DFT results

Pd4Si4Sr (100) surface in No. 87, 8.3 Å film
functional: HISS
calculated band gap: 0.00 eV

AgBaMg2Si (100) surface in No. 107, 6.8 Å film
functional: rev-vdW-DF2
calculated band gap: 0.00 eV

BiBrSe in No. 186
functional: HLE17
calculated band gap: 1.85 eV
experiment: BiBrSe (Pnma): optical gap 1.5 eV (light polarised E parallel to c)

Ca2SiGeO6 in Fm-3m
functional: r²SCAN+D3(BJ)
calculated band gap: 3.14 eV

IrNiCu3Al5 in Cm, +3% shear strain between [100] and [010]
functional: DFT-r2SCAN
calculated band gap: 0.00 eV

AsLaNPt in No. 129
functional: DFT-HSE06
calculated band gap: 0.00 eV

ordered Ta2Ge0.5Si0.5, (101) film, about 8 Å thick, with Pd for the outermost Ge
functional: HSE12s+SOC
calculated band gap: 0.00 eV

ordered Hf0.5Ti0.5S2 in No. 164, 4 + 4 superlattice
functional: HSE06+D3
calculated band gap: 1.06 eV